Calculated properties

compound & symmetry & method & remark & result \\
\hline
tetragonal CsCd$_4$As$_3$ & P4/mmm & PBEsol & - & unit cell volume 213.3 Å³; number of atoms in the cell 8 \\
Ni5ZrO4(BO3)2 & Pnma & r2SCAN+U & - & unit cell volume 705.6 Å³; number of atoms in the cell 72 \\
Ca2SiO4 & C2/c & MACE-MPA-0 (machine-learned potential) & - & cell volume V 396.2 Å³; number of atoms in the cell 28 \\
rhombohedral GdOsH$_6$ & R3m & r²SCAN & - & volume of the conventional unit cell (hexagonal axes, 24 atoms) 258.5 Å³ \\
orthorhombic Rb$_4$ZnBi$_2$ & C222$_1$ & r2SCAN+rVV10 & - & volume of the unit cell (Z = 4) 1238 Å³ \\
monoclinic SrLa$_2$PtO$_6$ & P2$_1$/c & r²SCAN & - & cell volume 292.8 Å³; number of atoms in the cell 20 \\
trigonal In$_2$AlAs$_3$ & P3m1 & PET-MAD-S 1.6+D3(BJ) (machine-learned potential) & - & unit-cell volume (Z = 1) 156.7 Å³ \\
rhombohedral SnGe$_{12}$Si & R3m & PET-OMAD-S (machine-learned potential) & - & volume of the unit cell (hexagonal axes) 980.4 Å³; number of atoms in the cell 42 \\
BaCo(SO4)2 & R-3 & HSE06 & - & unit-cell volume (hexagonal axes) 465.8 Å³; number of atoms in the cell 36 \\
hexagonal BaSrSi$_4$ & P6/mmm & r²SCAN & - & unit cell volume 286.0 Å³; number of formula units Z 2; volume per atom 23.83 Å³ \\
orthorhombic Sc$_2$ZrRu$_3$Si$_3$ & Amm2 & HSE06 & - & volume of the unit cell (18 atoms) 276.2 Å³ \\
monoclinic Sc$_3$SbTe$_2$ & C2/c & PBEsol & - & unit-cell volume (24 atoms) 588.9 Å³ \\
rhombohedral SnHgSe$_2$ & R3m & SevenNet-0+D3(BJ) (machine-learned potential) & - & cell volume V (hexagonal axes, 12 atoms) 352.7 Å³ \\
tetragonal ZnGeO$_2$ & P4mm & rev-vdW-DF2 & - & unit cell volume 60.17 Å³; number of atoms in the cell 4; volume per atom 15.04 Å³ \\
monoclinic YAlSi$_2$O$_7$ & C2 & SevenNet-l3i5 (machine-learned potential) & - & unit cell volume 247.8 Å³; number of atoms in the cell 22 \\
alpha-MgH2 & P42/mnm & r²SCAN & - & volume of the conventional unit cell (6 atoms) 59.94 Å³; volume per atom 9.990 Å³ \\
monoclinic CaCrF$_5$ & C2/c & r2SCAN+rVV10 & - & unit cell volume (28 atoms) 390.3 Å³ \\
trigonal Ca$_2$PbF$_6$ & P-3m1 & r2SCAN+rVV10 & - & unit cell volume 130.7 Å³; number of formula units Z 1 \\
cubic Y$_3$ScRh$_4$Te$_4$ & P-43m & mBEEF & - & conventional cell volume (12 atoms) 263.3 Å³; volume per atom 21.94 Å³ \\
ilmenite-type magnesium metastannate & R-3 & PBEsol & - & unit cell volume (hexagonal axes, 30 atoms) 340.3 Å³ \\
orthorhombic HgZn$_2$Sn$_2$Te$_5$ & Imm2 & HISS & doubtful: it relaxed to a cell whose proportions differ from the given one's by over 8% & cell volume V (20 atoms) 593.2 Å³ \\
cubic ScIn$_3$N$_4$ & Pm-3m & PET-OMAD-S (machine-learned potential) & - & conventional cell volume 98.15 Å³; number of formula units Z 1 \\
Pb2Cd3SnS6 & P3m1 & M06-SX & - & cell volume 276.9 Å³; number of formula units Z 1 \\
tetragonal Zn$_2$SnSe$_4$ & I-4 & WC & - & unit cell volume 345.0 Å³; number of atoms in the cell 14 \\
orthorhombic CGSe & Pmn2$_1$ & PET-OMAD-S (machine-learned potential) & - & conventional cell volume (Z = 2) 173.6 Å³ \\
Al3InN4 & P63mc & PBEsol & - & unit cell volume 185.2 Å³; number of formula units Z 2 \\
tetragonal GdLi$_2$Au$_3$ & P4/mmm & SevenNet-l3i5 (machine-learned potential) & - & volume of the unit cell (6 atoms) 113.3 Å³ \\
rhombohedral Ga$_2$In$_3$As$_5$ & R3m & optB88-vdW & - & unit cell volume (hexagonal axes) 831.0 Å³; number of formula units Z 3 \\
tetragonal BaAu$_2$S$_2$ & I4$_1$/amd & HSE06 & - & volume of the unit cell (20 atoms) 549.0 Å³; volume per atom 27.45 Å³ \\
trigonal WMo$_2$O$_8$ & P-3m1 & r2SCAN+rVV10 & - & conventional cell volume 165.6 Å³; number of formula units Z 1 \\
rhombohedral Cu$_3$TaSeS$_3$ & R3m & PBEsol & - & unit cell volume (hexagonal axes, 24 atoms) 491.2 Å³ \\
Mo2As3 & C2/m & SevenNet-l3i5 (machine-learned potential) & - & conventional cell volume (Z = 4) 353.8 Å³ \\